Computed values

* K2AuCuTe2 (C2/m): HSE06+BSE EB of the lowest-lying direct exciton 0.684 eV, lowest optically allowed excitonic transition energy 1.491 eV, threshold energy for strong absorption (10 per micrometer) 1.336 eV
* O19Rb2Si8Zn2 (C2, #5): r2SCAN meta-GGA density of states effective mass for electrons 0.53 m_e, effective density of states in the conduction band at 300 K 9.6e+18 per cm³, gap to the next-higher conduction band 1.34 eV, mh 10 m_e, valence-band density-of-states effective mass 13 m_e, valence band effective density of states Nv at 300 K 1.2e+21 per cm³
* Sc2RhPt (Fm-3m): r2SCAN meta-GGA ΔEf -1.18 eV per atom
* orthorhombic BiVO4(010) with a rhombohedral GaF3(01-12) overlayer: r2SCAN+rVV10 with HSE06 band edges Ev(film) - Ev(substrate) -2.87 eV, Ec(film) - Ec(substrate) 1.34 eV
* AuPd2Ta (I4/mmm, #139): r2SCAN meta-GGA Debye temperature from elastic constants 297.4 K
* GeLaNb (P4/nmm, #129): r2SCAN meta-GGA number of 4s electrons per germanium atom in filled states 1.3, occupied Ge 4s band centre relative to EF -8.35 eV, number of 4p electrons per germanium atom in filled states 3.0, occupied Ge 4p band centre relative to EF -2.23 eV
* Ca3C3Se (Cmmm): r2SCAN meta-GGA mean atoms-in-molecules (AIM) basin volume for Ca 14.6 Å³, mean atoms-in-molecules (AIM) basin volume for C 20.4 Å³, mean atoms-in-molecules (AIM) basin volume for Se 42.2 Å³
* Au(111)/WB(110) (α-MoB structure) stack: r2SCAN+rVV10 work of separation (WoS) 2.70 J/m², vertical distance across the interface 1.82 Å
* WNi5Cu2 (I4/mmm): r2SCAN meta-GGA absorptive part of the interband relative permittivity at 0.5 eV 46, absorptive part of the interband relative permittivity at 0.75 eV 48, absorptive part of the interband relative permittivity at 1 eV 63, absorptive part of the interband relative permittivity at 1.25 eV 56, absorptive part of the interband relative permittivity at 1.5 eV 49, absorptive part of the interband relative permittivity at 2 eV 37
* AuGaNi4 (C2/m, #12): r2SCAN+SOC total spin magnetisation (μ₀M_spin) 0.25 T
* AsCa2NSr (P4/mmm, #123): r2SCAN meta-GGA magnitude of the Ca quadrupole coupling constant 11.1 MHz, highest NQR transition frequency for Ca 2.38 MHz, arsenic electric field gradient (Vzz) 6.90 ×10²¹ V/m², ηQ(As) 0.00, magnitude of the As quadrupole coupling constant 51.9 MHz, highest NQR transition frequency for As 25.9 MHz
* CaGa2Zn3 (Immm, #71): r2SCAN meta-GGA number of 3d electrons per zinc atom in filled states 10, occupied Zn 3d band centre relative to EF -7.49 eV, number of 4s electrons per gallium atom in filled states 1.5, occupied Ga 4s band centre relative to EF -6.53 eV, number of 4p electrons per gallium atom in filled states 3.4, occupied Ga 4p band centre relative to EF -2.63 eV
* P-4m2 AlInP2(100) [zincblende (110)] on R-3m LaCuO2(01-12): r2SCAN+rVV10 with HSE06 band edges Ev(film) - Ev(substrate) 0.576 eV, Ec(film) - Ec(substrate) -1.05 eV
* FeHfZr (C2/m, #12): r2SCAN meta-GGA density of states at the Fermi level 0.73 per eV per atom
* ZrTi4In3 (P4/mmm): r2SCAN meta-GGA zirconium electric field gradient (Vzz) -8.94 ×10²¹ V/m², ηQ(Zr) 0.00, magnitude of the Zr quadrupole coupling constant 38.0 MHz, highest NQR transition frequency for Zr 11.4 MHz, titanium electric field gradient (Vzz) -1.85 ×10²¹ V/m², ηQ(Ti) 0.41
* Bi2BrEuO4 (P4/mmm, #123), (001)-oriented surface, outermost layer half a layer of Br, subsurface Bi: r2SCAN meta-GGA theoretical surface band gap 0.73 eV